Simulation summary

With r2SCAN+rVV10, we obtain for La₃Y₂ScTe₆ (C2/m, #12) a ΔEf of -1.6 eV/atom. With DFT (r2SCAN), we obtain for TiCoSi (P6̄2m, #189) a ΔEf of -0.7 eV/atom. With vdW-DF-cx, we obtain for TiAuAl₂ (P4/mmm, #123) a ΔEf of -0.5 eV/atom. With DFT (r2SCAN), we obtain for Li₃Sc₃GeSe₈ (R3̄m, #166) a ΔEf of -1.5 eV/atom.